## hexagonal Sc-Ru-Sn compound ScRuSn (P-62m, hexagonal)
r²SCAN results
unit-cell volume (9 atoms): 167.0 Å³
volume per atom: 18.56 Å³

## CaAl4O7 (C2/c)
PBEsol results
unit-cell volume: 597.1 Å³
number of formula units Z: 4

## hexagonal magnesium zinc oxide Mg2ZnO3 (P-6m2, hexagonal)
PBEsol results
unit-cell volume (Z = 2): 134.0 Å³

## hexagonal iron aluminum germanide Fe6AlGe (P-6m2, hexagonal)
r²SCAN results
unit-cell volume: 97.68 Å³
number of atoms in the cell: 8

## tetragonal Fe-Mn-Al compound Fe2MnAl (P4/mmm, tetragonal)
r²SCAN results
unit-cell volume (4 atoms): 51.40 Å³

## Na3TiF8 (Cmcm)
r²SCAN results
unit-cell volume (Z = 4): 638.9 Å³

## orthorhombic palladium arsenide Pd2As (Cmc21, orthorhombic)
r²SCAN results
unit-cell volume: 375.6 Å³
number of formula units Z: 8

## monoclinic CdAu2GeSe2Te2 (C2, monoclinic)
LDA results
unit-cell volume: 414.6 Å³
number of atoms in the cell: 16

## monoclinic strontium hafnium titanium oxide Sr4Hf3TiO11 (Pm, monoclinic)
r²SCAN results
unit-cell volume: 267.2 Å³
number of formula units Z: 1

## orthorhombic hafnium cobalt phosphide HfCoP (Pnma, orthorhombic)
PBEsol results
unit-cell volume (12 atoms): 158.4 Å³

## monoclinic NiSrIO6 (C2, monoclinic)
r²SCAN results
unit-cell volume (Z = 2): 241.6 Å³

## rhombohedral Sn7CsSe8S6 (R-3, rhombohedral)
r2SCAN+rVV10 results
unit-cell volume (hexagonal axes): 2164 Å³
number of atoms in the cell: 66

## 1T-niobium ditelluride (P-3m1, trigonal)
rVV10 results
unit-cell volume: 83.86 Å³
number of atoms in the cell: 3

## B2O3 (P61)
r2SCANh results
unit-cell volume (30 atoms): 213.9 Å³

## monoclinic rhenium germanide ReGe2 (C2/m, monoclinic)
r²SCAN results
unit-cell volume: 193.1 Å³
number of atoms in the cell: 12

## trigonal YGaBN3 (P3m1, trigonal)
PBEsol results
unit-cell volume: 68.53 Å³
number of atoms in the cell: 6